| Compound | Space group | Functional | Shear modulus μ [GPa] | Elastic modulus (E) [GPa] | Poisson ratio (ν) | Density ρ [g cm⁻³] | Bulk modulus under hydrostatic loading [GPa] | AU |
|---|---|---|---|---|---|---|---|---|
| LaBaSe2F | P4/nmm | r2SCAN+rVV10 | 12.2 | 33.9 | 0.39 | 5.36 | 49.7 | 9.4 |